Computed values

Compound, Space group, Theory, net magnetic moment μ [Bohr magnetons per atom]
Al11CrLa, C2/m, r2SCAN meta-GGA, 0.00
WTiC2, P63/mmc, r2SCAN meta-GGA, 0.00